## tetragonal CaScS2F (P4/nmm, no. 129)
r2SCAN results
per-atom electron population of the occupied Sc(3d) states: 1.5
centroid of the occupied Sc 3d PDOS (E_VBM = 0): -2.41 eV
per-atom electron population of the occupied S(3p) states: 5.0
centroid of the occupied S 3p PDOS (E_VBM = 0): -1.99 eV
per-atom electron population of the occupied F(2p) states: 5.8
centroid of the occupied F 2p PDOS (E_VBM = 0): -4.27 eV